DFT (r2SCAN) predicts that TiSn3O8 [Cmmm] has a r2SCAN phonon thermal conductivity in the a direction at 300 K from Boltzmann transport theory of 18.81 W m-1 K-1, a b-axis κ_l at T = 300 K obtained by solving the BTE with the r²SCAN functional of 21.85 W m-1 K-1, a c-axis κ_lat at 300 K from first-principles Boltzmann transport (r²SCAN) of 28.08 W m-1 K-1, a thermal-conductivity-weighted median phonon mean free path at 300 K from r2SCAN BTE calculations of 57.3 nm, a κ_L (avg., isotopically pure, 300 K, r2SCAN-BTE) of 23.55 W m-1 K-1 and a 4ph scattering rate Γ_4ph normalised by the total rate for heat-carrying modes at 300 K (BTE with r2SCAN force constants) of 4.1 %. DFT (r2SCAN) predicts that monoclinic TlSbO4 [P21/c, no. 14] has a r2SCAN phonon thermal conductivity in the a direction at 300 K from Boltzmann transport theory of 6.22 W m-1 K-1, a b-axis κ_l at T = 300 K obtained by solving the BTE with the r²SCAN functional of 6.74 W m-1 K-1, a c-axis κ_lat at 300 K from first-principles Boltzmann transport (r²SCAN) of 7.80 W m-1 K-1, a thermal-conductivity-weighted median phonon mean free path at 300 K from r2SCAN BTE calculations of 18.0 nm, a κ_L (avg., isotopically pure, 300 K, r2SCAN-BTE) of 7.15 W m-1 K-1 and a 4ph scattering rate Γ_4ph normalised by the total rate for heat-carrying modes at 300 K (BTE with r2SCAN force constants) of 9.0 %. DFT (r2SCAN) predicts that orthorhombic LiAl2PS2 [Pnnm, no. 58] has a r2SCAN phonon thermal conductivity in the a direction at 300 K from Boltzmann transport theory of 7.33 W m-1 K-1, a b-axis κ_l at T = 300 K obtained by solving the BTE with the r²SCAN functional of 20.21 W m-1 K-1, a c-axis κ_lat at 300 K from first-principles Boltzmann transport (r²SCAN) of 31.89 W m-1 K-1, a thermal-conductivity-weighted median phonon mean free path at 300 K from r2SCAN BTE calculations of 99.8 nm, a κ_L (avg., isotopically pure, 300 K, r2SCAN-BTE) of 20.19 W m-1 K-1 and a 4ph scattering rate Γ_4ph normalised by the total rate for heat-carrying modes at 300 K (BTE with r2SCAN force constants) of 11.1 %. DFT (r2SCAN) predicts that orthorhombic BeGa2GeN4 [Pmn21, no. 31] has a r2SCAN phonon thermal conductivity in the a direction at 300 K from Boltzmann transport theory of 62.58 W m-1 K-1, a b-axis κ_l at T = 300 K obtained by solving the BTE with the r²SCAN functional of 67.53 W m-1 K-1, a c-axis κ_lat at 300 K from first-principles Boltzmann transport (r²SCAN) of 67.48 W m-1 K-1, a thermal-conductivity-weighted median phonon mean free path at 300 K from r2SCAN BTE calculations of 252.8 nm, a κ_L (avg., isotopically pure, 300 K, r2SCAN-BTE) of 74.18 W m-1 K-1 and a 4ph scattering rate Γ_4ph normalised by the total rate for heat-carrying modes at 300 K (BTE with r2SCAN force constants) of 2.0 %. DFT (r2SCAN) predicts that cubic Ga4AsP3 [P-43m, no. 215] has a r2SCAN phonon thermal conductivity in the a direction at 300 K from Boltzmann transport theory of 50.25 W m-1 K-1, a b-axis κ_l at T = 300 K obtained by solving the BTE with the r²SCAN functional of 50.25 W m-1 K-1, a c-axis κ_lat at 300 K from first-principles Boltzmann transport (r²SCAN) of 50.25 W m-1 K-1, a thermal-conductivity-weighted median phonon mean free path at 300 K from r2SCAN BTE calculations of 368.7 nm, a κ_L (avg., isotopically pure, 300 K, r2SCAN-BTE) of 52.32 W m-1 K-1 and a 4ph scattering rate Γ_4ph normalised by the total rate for heat-carrying modes at 300 K (BTE with r2SCAN force constants) of 9.4 %. DFT (r2SCAN) gives LaSiH [Cmcm] (remark: without scattering by electrons; metallic, and in good metals electrons carry most of the heat; the lattice part leaves out scattering by electrons, so may be too high) a r2SCAN phonon thermal conductivity in the a direction at 300 K from Boltzmann transport theory of 15.73 W m-1 K-1, a b-axis κ_l at T = 300 K obtained by solving the BTE with the r²SCAN functional of 10.95 W m-1 K-1, a c-axis κ_lat at 300 K from first-principles Boltzmann transport (r²SCAN) of 20.33 W m-1 K-1, a κ_L (avg., isotopically pure, 300 K, r2SCAN-BTE) of 15.78 W m-1 K-1 and a highest principal lattice thermal conductivity (LTC) at 300 K from an r2SCAN phonon BTE calculation of 20.33 W m-1 K-1.